Mg2AgAu5 in Pbam
functional: r²SCAN
Fermi-level density of states g(EF) in the presence of SOC: 0.28 per eV per atom

ScPdAuSn in F-43m
functional: r²SCAN
Fermi-level density of states g(EF) in the presence of SOC: 0.39 per eV per atom

Ta2Ni9Zn in P4/mmm
functional: r²SCAN
Fermi-level density of states g(EF) in the presence of SOC: 0.11 per eV per atom
cohesive energy Ec including the spin-orbit interaction: 5.09 eV atom⁻¹

Ti2SnS4 in C2/m
functional: r²SCAN
Fermi-level density of states g(EF) in the presence of SOC: 0.45 per eV per atom

Ca3AgSn in Cmcm
functional: r²SCAN
Fermi-level density of states g(EF) in the presence of SOC: 0.39 per eV per atom

La2IrPt in P-3m1
functional: r²SCAN
Fermi-level density of states g(EF) in the presence of SOC: 0.73 per eV per atom
cohesive energy Ec including the spin-orbit interaction: 5.82 eV atom⁻¹

Ca4ScTa3N8 in R-3m
functional: r²SCAN
Fermi-level density of states g(EF) in the presence of SOC: 0.19 per eV per atom
cohesive energy Ec including the spin-orbit interaction: 6.13 eV atom⁻¹

CrAu12Zn3 in P4/mmm
functional: r²SCAN
Fermi-level density of states g(EF) in the presence of SOC: 0.34 per eV per atom

Ti10PdSb5 in I422
functional: r²SCAN
Fermi-level density of states g(EF) in the presence of SOC: 0.60 per eV per atom

Ba4Cu11Te8S2 in Pm
functional: r²SCAN
Fermi-level density of states g(EF) in the presence of SOC: 0.19 per eV per atom

LaRh3Sb2 in C2/m
functional: r²SCAN
Fermi-level density of states g(EF) in the presence of SOC: 0.32 per eV per atom

CaLaIr in Pnma
functional: r²SCAN
Fermi-level density of states g(EF) in the presence of SOC: 0.38 per eV per atom
cohesive energy Ec including the spin-orbit interaction: 4.63 eV atom⁻¹

SrAgSn4 in P2_1/m
functional: r²SCAN
Fermi-level density of states g(EF) in the presence of SOC: 0.40 per eV per atom

TiPdPtIn in F-43m
functional: r²SCAN
Fermi-level density of states g(EF) in the presence of SOC: 0.75 per eV per atom

HfZr2NiIr2Al3 in Amm2
functional: r²SCAN
Fermi-level density of states g(EF) in the presence of SOC: 0.43 per eV per atom
cohesive energy Ec including the spin-orbit interaction: 5.94 eV atom⁻¹

PtAu in Cmmm
functional: r²SCAN
Fermi-level density of states g(EF) in the presence of SOC: 0.54 per eV per atom

Ta5VW4 in P4/mmm
functional: r²SCAN
Fermi-level density of states g(EF) in the presence of SOC: 0.85 per eV per atom
cohesive energy Ec including the spin-orbit interaction: 7.34 eV atom⁻¹

YAu3 in Pmmn
functional: r²SCAN
Fermi-level density of states g(EF) in the presence of SOC: 0.32 per eV per atom

Ti11Pt4Zn9 in Cmmm
functional: r²SCAN
Fermi-level density of states g(EF) in the presence of SOC: 0.44 per eV per atom
cohesive energy Ec including the spin-orbit interaction: 4.03 eV atom⁻¹

CsAg2HgF8 in P-1
functional: r²SCAN
Fermi-level density of states g(EF) in the presence of SOC: 0.44 per eV per atom

BaAg2AlTe4 in I-42m
functional: r2SCAN+rVV10
Fermi-level density of states g(EF) in the presence of SOC: 0.41 per eV per atom

Sc3OsC3 in Cmcm
functional: r²SCAN
Fermi-level density of states g(EF) in the presence of SOC: 0.53 per eV per atom
cohesive energy Ec including the spin-orbit interaction: 6.67 eV atom⁻¹

BaInTe2 in P2_1/c
functional: r2SCAN+rVV10
Fermi-level density of states g(EF) in the presence of SOC: 0.11 per eV per atom

La6SnGe2 in Immm
functional: r²SCAN
Fermi-level density of states g(EF) in the presence of SOC: 0.74 per eV per atom